Computed values

We ran r2SCAN on Nb<sub>3</sub>NiAl<sub>2</sub>N (Fd-3m) and found that its interband ε<sub>2</sub> at 3 eV is 15 and its interband ε<sub>2</sub> at 5 eV is 10.

We ran AFQMC on CsInO<sub>2</sub> (R-3m) and found that its cohesive energy per atom is 3.888 eV/atom.

When hole transport in tetragonal CsAuI<sub>3</sub> perovskite is calculated with HSE06 + SOC, the Seebeck coefficient at 600 K and a carrier concentration of 1e+18 cm⁻³ is 574 μV K⁻¹, the Seebeck coefficient at 600 K and a carrier concentration of 1e+19 cm⁻³ is 386 μV K⁻¹, the Seebeck coefficient at 600 K and a carrier concentration of 1e+20 cm⁻³ is 198 μV K⁻¹ and the Seebeck coefficient at 600 K and a carrier concentration of 1e+21 cm⁻³ is 60 μV K⁻¹.

We ran r2SCAN on ordered Hf<sub>0.25</sub>Zr<sub>0.75</sub>O<sub>2</sub> (P-1) and found that its rms atomic displacement of hafnium per Cartesian direction at 0 K is 0.027 Å, its rms atomic displacement of zirconium per Cartesian direction at 0 K is 0.031 Å and its rms atomic displacement of oxygen per Cartesian direction at 0 K is 0.053 Å.

We ran r2SCAN+rVV10 on Bi<sub>2</sub>SnS<sub>4</sub> (C2/m) and found that its zz component of the Bi electric-field-gradient tensor in its principal axis system is 7.05 ×10²¹ V/m², its EFG asymmetry (Bi) is 0.17, its magnitude of the Bi quadrupole coupling constant is 72.0 MHz, its highest Bi NQR frequency is 12.0 MHz, its zz component of the Sn electric-field-gradient tensor in its principal axis system is 4.70 ×10²¹ V/m² and its EFG asymmetry (Sn) is 0.59.

We ran r2SCAN on Y<sub>2</sub>Pd<sub>4</sub>InSi<sub>3</sub> (P-4m2) and found that its interband ε<sub>2</sub> at 3 eV is 7.3 and its interband ε<sub>2</sub> at 5 eV is 7.4.

When CsTl<sub>4</sub>InAl<sub>4</sub>Ge<sub>5</sub>O<sub>20</sub> (P-4) is calculated with HSE06, the high-frequency dielectric constant is 2.73, the frequency of the lowest Γ-point optical mode is 20 cm^-1 and the highest optical phonon frequency for q → 0 including the nonanalytic term is 963 cm^-1.

We ran HSE06 on the (0001) surface plane of BiTiTaO<sub>6</sub> (P-31c) (outermost layer half a layer of Bi, subsurface 3 O, from the bulk band edges) and found that its valence band maximum below the vacuum level is 5.31 eV.

We ran r2SCAN on Ga<sub>4</sub>PAs<sub>2</sub>Sb (I-4) (-2% axial strain in the [110] direction) and found that its softest optical mode frequency at q = 0 (negative if unstable) is 78.07 cm^-1.

We ran r2SCAN+rVV10 on K<sub>3</sub>CeAc<sub>2</sub>Se<sub>6</sub> (C2/m) and found that its average atomic basin volume of potassium from Bader analysis is 22.0 Å³, its average atomic basin volume of cerium from Bader analysis is 21.8 Å³, its average atomic basin volume of actinium from Bader analysis is 26.0 Å³ and its average atomic basin volume of selenium from Bader analysis is 42.7 Å³.

When CoPdTe<sub>4</sub> (C2/m) is calculated with r2SCAN+rVV10, the density of states at the Fermi level is 0.31 per eV per atom.

When Pd<sub>3</sub>SnO<sub>8</sub> (P2/m) (temperature: 300) is calculated with Boltzmann equation in r2SCAN, the orientation-averaged phonon thermal conductivity at 300 K from r²SCAN Boltzmann transport calculations is 42.28 W/mK, the κ<sub>lat</sub> along the lowest-conductivity axis (T = 300 K, r²SCAN) is 12.17 W/mK, the r2SCAN anisotropy ratio (max/min) of the lattice thermal conductivity κ<sub>L</sub> at 300 K is 6.7, the mode-averaged phonon linewidth normalized by frequency at 300 K with the r2SCAN meta-GGA is 0.4 % and the relative coherence contribution to the lattice thermal conductivity at 300 K (BTE, r2SCAN) is 0.45 %.

We ran r2SCAN+rVV10 on BaAg2ThI8 (P-1) and found that its hull distance is 57 meV per atom, its cohesive energy per atom is 3.35 eV/atom, its crystal density is 5.23 g cm⁻³ and its formation energy per atom including spin-orbit coupling is -1.125 eV/atom.

When the (110) surface plane of Fe<sub>5</sub>Co<sub>2</sub>Pt<sub>2</sub>Ni (P4mm) (3.8 Å thick film) is calculated with r2SCAN, the work function Φ is 4.80 eV.

We ran r2SCAN+rVV10 on Rb<sub>3</sub>Y<sub>3</sub>ZrTe<sub>8</sub> (R-3m) and found that its hull distance is 24 meV per atom, its cohesive energy per atom is 4.28 eV/atom, its crystal density is 4.75 g cm⁻³ and its formation energy per atom including spin-orbit coupling is -1.508 eV/atom.

When the (11-20) surface plane of La<sub>2</sub>LuScO<sub>6</sub> (P-6m2) (3.8 Å thick film) is calculated with HSE06, the valence band maximum below the vacuum level is 5.97 eV.